First-principles data

Task: estimate the PBE+D3(BJ) result for a two-dimensional crystal of ReWSe4 [P-1, no. 2] (1L).
Answer: energy of cleavage 0.51 J/m2

Task: estimate the PBE+D3(BJ) result for a two-dimensional crystal of Sb2STe2 [R3m, no. 160] (2-layer slab).
Answer: energy of cleavage 0.54 J/m2

Task: estimate the MACE-MPA-0+D3(BJ) (machine-learned potential) result for a two-dimensional crystal of beta-H2CdO2 (4-layer slab).
Answer: energy of cleavage 0.47 J/m2

Task: estimate the PBE+D3(BJ) result for a two-dimensional crystal of LuYCl6 [C2, no. 5] (4-layer slab).
Answer: energy of cleavage 0.17 J/m2

Q: What does rev-vdW-DF2 give for a two-dimensional crystal of rhombohedral boron nitride (2-layer slab)?
A: The energy of cleavage is 0.38 J/m2.

Task: estimate the PBE+D3(BJ) result for a two-dimensional crystal of ZrHfSe2Te2 [Pm, no. 6] (2-layer slab).
Answer: energy of cleavage 0.49 J/m2

Task: estimate the PBE+D3(BJ) result for a two-dimensional crystal of SrSbSe3 [R-3, no. 148] (2-layer slab).
Answer: energy of cleavage 0.27 J/m2

Task: estimate the PBE+D3(BJ) result for a two-dimensional crystal of MoSeTe [P-3m1, no. 164] (2-layer slab).
Answer: energy of cleavage 0.56 J/m2

Task: estimate the PET-OMat-S+D3(BJ) (machine-learned potential) result for a two-dimensional crystal of In2Sb2S3Te3 [Cm, no. 8] (2-layer slab).
Answer: energy of cleavage 0.35 J/m2

Task: estimate the LDA result for a two-dimensional crystal of 6H-cadmium diiodide [P-3m1, no. 164] (1L).
Answer: energy of cleavage 0.13 J/m2

Q: What does PBEsol+D3 give for a sheet of 1T-SnSe2 [P-3m1] (1 layer)?
A: The energy of cleavage is 0.38 J/m2.

Task: estimate the optB88-vdW result for a two-dimensional crystal of BiSbBr6 [R3, no. 146] (1L).
Answer: energy of cleavage 0.25 J/m2